First-principles data

crystal & symmetry & functional & result \\
\hline
V$_{3}$MnLi$_{2}$O$_{8}$ & R3 & r2SCAN+U & unit cell volume (hexagonal axes) 434.7 Å³; number of formula units Z 3; volume per atom 10.35 Å³ \\
dizirconium silicide (Zr$_{2}$Si) & P6$_{3}$/mmc & GGA-PBEsol & volume of the conventional unit cell 110.5 Å³; number of formula units Z 2 \\
Pb$_{2}$MgSe$_{3}$ & P$\bar{3}$m1 & HSE & unit cell volume 316.2 Å³; number of formula units Z 2; volume per atom 26.35 Å³ \\
NpLiO$_{4}$ & R$\bar{3}$m & r²SCAN & unit cell volume (hexagonal axes) 211.7 Å³; number of formula units Z 3 \\